{"formula": "La2YAg2", "sg": "P4/mbm", "xc": "DFT-r2SCAN", "second-order elastic constant C11 [GPa]": 62.0, "second-order elastic constant C12 [GPa]": 53.1, "second-order elastic constant C13 [GPa]": 40.1, "second-order elastic constant C33 [GPa]": 70.2, "second-order elastic constant C44 [GPa]": 17.8, "second-order elastic constant C66 [GPa]": 13.6}
{"formula": "Ag2SeS3", "sg": "Cc", "xc": "DFT-r2SCAN", "second-order elastic constant C46 [GPa]": -5.3}
{"formula": "Hg2CdS3", "sg": "Cc", "xc": "r2SCAN+rVV10 and r2SCAN", "second-order elastic constant C44 [GPa]": 11.9, "second-order elastic constant C55 [GPa]": 12.0, "second-order elastic constant C66 [GPa]": 16.8, "second-order elastic constant C15 [GPa]": 6.6, "second-order elastic constant C25 [GPa]": -6.7, "second-order elastic constant C35 [GPa]": -0.2}
{"formula": "Mg3Rh4Ga", "sg": "P4/mmm", "xc": "DFT-r2SCAN", "second-order elastic constant C11 [GPa]": 256, "second-order elastic constant C12 [GPa]": 86.8, "second-order elastic constant C13 [GPa]": 102, "second-order elastic constant C33 [GPa]": 228, "second-order elastic constant C44 [GPa]": 87.4, "second-order elastic constant C66 [GPa]": 67.1}
{"formula": "Nb8Ge", "sg": "Fmmm", "xc": "DFT-r2SCAN", "second-order elastic constant C44 [GPa]": 56.5, "second-order elastic constant C55 [GPa]": 30.7, "second-order elastic constant C66 [GPa]": 52.8}
{"formula": "Na2Mg(SO3)2·2H2O", "sg": "P-1", "xc": "r2SCAN+rVV10", "second-order elastic constant C11 [GPa]": 114, "second-order elastic constant C12 [GPa]": 29.7, "second-order elastic constant C13 [GPa]": 18.3, "second-order elastic constant C22 [GPa]": 58.1, "second-order elastic constant C23 [GPa]": 28.0, "second-order elastic constant C33 [GPa]": 68.5}
{"formula": "La3YPt4", "sg": "P-1", "xc": "DFT-r2SCAN", "second-order elastic constant C44 [GPa]": 30.1, "second-order elastic constant C55 [GPa]": 27.4, "second-order elastic constant C66 [GPa]": 18.8, "second-order elastic constant C14 [GPa]": -1.6, "second-order elastic constant C15 [GPa]": -4.5, "second-order elastic constant C16 [GPa]": -4.9}
{"formula": "MoFePt4", "sg": "C2/m", "xc": "DFT-r2SCAN", "second-order elastic constant C46 [GPa]": -37.1}
{"formula": "VNi2Pd6", "sg": "C2/m", "xc": "DFT-r2SCAN", "second-order elastic constant C11 [GPa]": 268, "second-order elastic constant C12 [GPa]": 148, "second-order elastic constant C13 [GPa]": 113, "second-order elastic constant C22 [GPa]": 230, "second-order elastic constant C23 [GPa]": 146, "second-order elastic constant C33 [GPa]": 284}
{"formula": "BaTi4O9", "sg": "Pmmn", "xc": "DFT-r2SCAN", "second-order elastic constant C44 [GPa]": 50.7, "second-order elastic constant C55 [GPa]": 62.5, "second-order elastic constant C66 [GPa]": 42.0}
{"formula": "HfGaAl", "sg": "Imma", "xc": "DFT-r2SCAN", "second-order elastic constant C11 [GPa]": 260, "second-order elastic constant C12 [GPa]": 71.3, "second-order elastic constant C13 [GPa]": 57.1, "second-order elastic constant C22 [GPa]": 254, "second-order elastic constant C23 [GPa]": 59.1, "second-order elastic constant C33 [GPa]": 267}
{"formula": "Zr4N", "sg": "Cmce", "xc": "DFT-r2SCAN", "second-order elastic constant C11 [GPa]": 251, "second-order elastic constant C12 [GPa]": 60.2, "second-order elastic constant C13 [GPa]": 90.8, "second-order elastic constant C22 [GPa]": 220, "second-order elastic constant C23 [GPa]": 51.8, "second-order elastic constant C33 [GPa]": 198}
{"formula": "Mg6IrGa2", "sg": "P-62m", "xc": "DFT-r2SCAN", "second-order elastic constant C11 [GPa]": 125, "second-order elastic constant C12 [GPa]": 36.1, "second-order elastic constant C13 [GPa]": 34.2, "second-order elastic constant C33 [GPa]": 97.6, "second-order elastic constant C44 [GPa]": 36.3}
{"formula": "Pt2AuIn4", "sg": "R-3m", "xc": "DFT-r2SCAN", "second-order elastic constant C11 [GPa]": 110, "second-order elastic constant C12 [GPa]": 88.4, "second-order elastic constant C13 [GPa]": 86.1, "second-order elastic constant C33 [GPa]": 171, "second-order elastic constant C44 [GPa]": 33.8, "second-order elastic constant C14 [GPa]": 1.5}
{"formula": "CaCo2Ga2B", "sg": "P4/mmm", "xc": "DFT-r2SCAN", "second-order elastic constant C11 [GPa]": 280, "second-order elastic constant C12 [GPa]": 33.4, "second-order elastic constant C13 [GPa]": 58.7, "second-order elastic constant C33 [GPa]": 191, "second-order elastic constant C44 [GPa]": 75.8, "second-order elastic constant C66 [GPa]": 52.6}
{"formula": "Cu2Ga", "sg": "P-62m", "xc": "DFT-r2SCAN", "second-order elastic constant C11 [GPa]": 232, "second-order elastic constant C12 [GPa]": 111, "second-order elastic constant C13 [GPa]": 83.5, "second-order elastic constant C33 [GPa]": 226, "second-order elastic constant C44 [GPa]": 33.3}